{"compound": "BaSrGeSe4", "space_group": "Pm, no. 6", "method": "r2SCAN", "remark": "doubtful: the cell and its end members may not have kept one structure", "energy of mixing from Ba2GeSe4 and Sr2GeSe4 in the P21/m structure [meV/atom]": 8.910}